Computed values

PBEsol+DMFT run on Cu1 Nb3 (space group Pm3̄n) finished: electronic heat capacity coefficient γ = 16.612 mJ/(mol K²)
PBEsol+DMFT run on Cd1 Ti2 (space group I4/mmm) finished: electronic heat capacity coefficient γ = 6.693 mJ/(mol K²)
PBEsol+DMFT run on Al6 Co5 Pd1 (space group Cmmm), +0.5% uniaxial strain along [010] finished: electronic heat capacity coefficient γ = 31.92 mJ/(mol K²)
PBEsol+DMFT run on Ag3 Al2 Ni3 (space group Pmm2) finished: electronic heat capacity coefficient γ = 14.184 mJ/(mol K²)
PBEsol+DMFT run on Rh1 Ta4 (space group I4/m), -3% biaxial strain in the (001) plane finished: electronic heat capacity coefficient γ = 8.215 mJ/(mol K²)
PBEsol+DMFT run on In2 Ni2 Sb1 (space group P3̄m1) finished: electronic heat capacity coefficient γ = 7.640 mJ/(mol K²)
PBEsol+DMFT run on Fe1 Ru2 Zr3 (space group P4/mmm), at 12 GPa finished: electronic heat capacity coefficient γ = 8.346 mJ/(mol K²)
PBEsol+DMFT run on Al2 La1 Mg2 Mn4 Sc1 (space group C222) finished: electronic heat capacity coefficient γ = 87.43 mJ/(mol K²)